crystal, space group, case, method, remark, result
RbLiBr2, R-3m, -, r²SCAN0+SOC, -, theoretical band gap 6.23 eV
tetragonal GaTiZr, P4/nmm, -, DFT (r2SCAN), -, shear modulus μ 67.6 GPa; Young's modulus 171 GPa; lateral contraction ratio ν 0.26; crystallographic density Dx 6.18 g/cm3; modulus of hydrostatic compression 118 GPa; universal anisotropy 1.7
rhombohedral ZnSnB₂O₆, R-3, -, DFT (r2SCAN), -, C15 15.8 GPa
hexagonal W₂TiCr₂N₅, P-6m2, "ordering with P-6m2 symmetry, 0% of pairs unlike", DFT (PBEsol), -, ΔEf -0.78 eV/atom
zircon-type hafnium silicate, -, defect pair of phosphorus on the silicon site and a silicon vacancy defect, DFT (r2SCAN), P_Si–v_Si can rearrange into a lower defect, metastable (0/-1) charge transition level above the VBM 2.16 eV; metastable (-1/-2) charge transition level above the VBM 1.68 eV
SrPdSn, Pnma, -, DFT (r2SCAN), -, Sr 4d partial density of states at the Fermi level per eV per Sr atom 0.29; Pd 4d partial density of states at the Fermi level per eV per Pd atom 0.17; Sn 5s partial density of states at the Fermi level per eV per Sn atom 0.034; Sn 5p partial density of states at the Fermi level per eV per Sn atom 0.54
tetragonal MgInZr₂, P4/mmm, with the lattice vectors of Zr₂InAl, DFT (PBEsol), -, in-plane ρλ product 9.239 10⁻¹⁶ Ω m²
tetragonal Ag₂KPS₄, I-42m, n-type carriers, HSE06 with spin–orbit coupling, -, "Seebeck coefficient (1e+18 cm⁻³ doping, 600 K) -412 μV K⁻¹; Seebeck coefficient (1e+19 cm⁻³ doping, 600 K) -221 μV K⁻¹; Seebeck coefficient (1e+20 cm⁻³ doping, 600 K) -76 μV K⁻¹"